DFT results

| Crystal | Space group | Method | Result |
|---|---|---|---|
| PtMoTiHf | F-43m, no. 216 | r²SCAN | ε2^inter(3 eV) 22; ε2^inter(5 eV) 8.8 |
| Ni2Ca2Ge | C2/c, no. 15 | r²SCAN | ε2^inter(3 eV) 8.9; ε2^inter(5 eV) 5.3 |
| Ga3AuBa2 | Fmmm, no. 69 | r²SCAN | ε2^inter(0.5 eV) 27; ε2^inter(0.75 eV) 30; ε2^inter(1 eV) 26; ε2^inter(1.25 eV) 24; ε2^inter(1.5 eV) 20; ε2^inter(2 eV) 9.6 |
| BiSnAs2 | R3m, no. 160 | r2SCAN+rVV10 | ε2^inter(3 eV) 24; ε2^inter(5 eV) 7.3 |
| RuTi2Zr | P4/mmm, no. 123 | r²SCAN | ε2^inter(0.5 eV) 58; ε2^inter(0.75 eV) 41; ε2^inter(1 eV) 32; ε2^inter(1.25 eV) 33; ε2^inter(1.5 eV) 35; ε2^inter(2 eV) 27 |
| Au2Ag5Ge | Pbam, no. 55 | r²SCAN | ε2^inter(3 eV) 5.8; ε2^inter(5 eV) 4.6 |
| YLa4Te5 | I4/m, no. 87 | r2SCAN+rVV10 | ε2^inter(3 eV) 1.9; ε2^inter(5 eV) 9.5 |
| Y3Sc | Imm2 | r²SCAN | ε2^inter(3 eV) 9.7; ε2^inter(5 eV) 3.9 |
| ScPd2Cu3 | C2/c | r²SCAN | ε2^inter(0.5 eV) 85; ε2^inter(0.75 eV) 51; ε2^inter(1 eV) 32; ε2^inter(1.25 eV) 25; ε2^inter(1.5 eV) 19; ε2^inter(2 eV) 16 |
| Co2NbMg | Fm-3m, no. 225 | r²SCAN | ε2^inter(3 eV) 22; ε2^inter(5 eV) 6.5 |
| Pd4Ca2GeSb3 | P-4m2, no. 115 | r²SCAN | ε2^inter(3 eV) 6.5; ε2^inter(5 eV) 6.7 |
| In2Au5Ba | Immm, no. 71 | r²SCAN | ε2^inter(0.5 eV) 68; ε2^inter(0.75 eV) 49; ε2^inter(1 eV) 28; ε2^inter(1.25 eV) 25; ε2^inter(1.5 eV) 23; ε2^inter(2 eV) 20 |